Computed values

r2SCAN+rVV10 gives Cl6 Ge1 In1 Tl1 (P312) a cell volume (9 atoms) of 267.1 Å³ and a volume per atom of 29.68 Å³.

r²SCAN gives Cu3 O1 Zr3 (Fd-3m) a cell volume (Z = 16) of 1654 Å³ and a volume per atom of 14.77 Å³.